Simulation summary

At the r2SCAN level, rhombohedral Sr₄RhAg₃ (R3̄m, rhombohedral) shows a conventional cell volume (hexagonal axes) of 666.9 Å³ and a number of formula units Z of 3.
At the r²SCAN+rVV10 level, monoclinic Na₂IrH₇ (C2/c, monoclinic) shows a conventional cell volume (Z = 4) of 426.8 Å³.
According to r2SCAN, cubic CoC (Fm3̄m, cubic) has a conventional cell volume (8 atoms) of 63.12 Å³.
At the r2SCAN level, tetragonal KAl₂SbO₆ (I4/mmm, tetragonal) shows a conventional cell volume (Z = 4) of 402.0 Å³ and a volume per atom of 10.05 Å³.
At the r²SCAN+rVV10 level, trigonal Ca₂Mg(CO₃)₃ (P3̄c1, trigonal) shows a conventional cell volume (Z = 2) of 330.3 Å³.
According to r²SCAN+D3(BJ), monoclinic ordered GaI₀.₅Br₀.₅ (C2/m, monoclinic) has a conventional cell volume (16 atoms) of 552.3 Å³ and a volume per atom of 34.52 Å³.
At the PBEsol level, orthorhombic ZrTiSiGe (Pmm2, orthorhombic) shows a conventional cell volume of 133.5 Å³ and a number of formula units Z of 2.
At the PBE level, WPt3 (I4/mmm) shows a conventional cell volume of 123.8 Å³, a number of formula units Z of 2 and a volume per atom of 15.48 Å³.
According to revPBE+D3, orthorhombic YAu₃ (Pmmn, orthorhombic) has a conventional cell volume (8 atoms) of 152.3 Å³.
According to r2SCAN, perovskite KMgF₃ has a conventional cell volume of 62.62 Å³, a number of formula units Z of 1 and a volume per atom of 12.52 Å³.
According to PET-OMat-S (machine-learned potential), orthorhombic Fe₃Se₂ (Cmcm, orthorhombic) has a conventional cell volume (20 atoms) of 292.6 Å³ and a volume per atom of 14.63 Å³.
According to r2SCAN, orthorhombic HfZr₂Ir₂In₃ (Amm2, orthorhombic) has a conventional cell volume of 320.2 Å³, a number of atoms in the cell of 16 and a volume per atom of 20.01 Å³.
At the PBEsol level, rhombohedral Sc₂In₂S (R3̄m, rhombohedral) shows a conventional cell volume (hexagonal axes, Z = 3) of 327.3 Å³ and a volume per atom of 21.82 Å³.
According to PBEsol, cubic Na₂CaZnF₆ (Fm3̄m, cubic) has a conventional cell volume (Z = 4) of 582.4 Å³ and a volume per atom of 14.56 Å³.
At the SevenNet-0 (machine-learned potential) level, MgZr6Bi2 (P-62m) shows a conventional cell volume (Z = 1) of 213.5 Å³.
At the r2SCAN level, Mo2Rh2Pt (C2/c) shows a conventional cell volume (20 atoms) of 292.8 Å³.
According to MACE-MPA-0 (machine-learned potential), tetragonal Cu₂ZnSnS₄ (I4̄, tetragonal) has a conventional cell volume (Z = 2) of 326.2 Å³.
At the PBEsol level, trigonal In₄Ga₂N₅As (P3m1, trigonal) shows a conventional cell volume (Z = 1) of 188.4 Å³.
According to r2SCAN, monoclinic Fe₂AlB₂ (P2/m, monoclinic) has a conventional cell volume (Z = 3) of 132.9 Å³.
According to r2SCAN, tetragonal NbRu has a conventional cell volume of 31.55 Å³ and a number of formula units Z of 1.
At the PBEsol level, KSnAs (P63mc) shows a conventional cell volume of 185.7 Å³ and a number of atoms in the cell of 6.
According to r2SCAN, half-Heusler ZrRuTe has a conventional cell volume (12 atoms) of 249.0 Å³.
At the r2SCAN level, triclinic InRhTiO₅ (P1̄, triclinic) shows a conventional cell volume of 184.3 Å³ and a number of atoms in the cell of 16.
According to r2SCAN, TaZr2Ru4Ge2Si2 (Immm) has a conventional cell volume (22 atoms) of 344.7 Å³ and a volume per atom of 15.67 Å³.
According to r²SCAN+D3(BJ), hexagonal Sr₆Cu₅AgZn₆ (P6̄, hexagonal) has a conventional cell volume of 396.6 Å³, a number of atoms in the cell of 18 and a volume per atom of 22.03 Å³.
According to r²SCAN+rVV10, hexagonal ZrRu₆Si₄ (P6̄m2, hexagonal) has a conventional cell volume (Z = 1) of 154.5 Å³ and a volume per atom of 14.05 Å³.
At the PBEsol level, tetragonal ordered Ge₀.₂Si₀.₈ (I4̄m2, tetragonal) shows a conventional cell volume of 409.9 Å³, a number of atoms in the cell of 20 and a volume per atom of 20.50 Å³.
According to PBE, monoclinic InGa₅As₂PSb₃ (Cm, monoclinic) has a conventional cell volume of 653.2 Å³ and a number of formula units Z of 2.
At the GAM level, Au2CdZn (P4/mmm) shows a conventional cell volume of 74.19 Å³ and a number of atoms in the cell of 4.
According to HISS, hexagonal LaCu₂Ga₃ (P6/mmm, hexagonal) has a conventional cell volume (Z = 1) of 104.8 Å³.
At the vdW-DF-cx level, trigonal Nb₉Se₁₆ (P3̄m1, trigonal) shows a conventional cell volume of 518.2 Å³, a number of formula units Z of 1 and a volume per atom of 20.73 Å³.
According to SevenNet-l3i5 (machine-learned potential), hexagonal TiWC₂ (P6̄m2, hexagonal) has a conventional cell volume (Z = 2) of 83.91 Å³.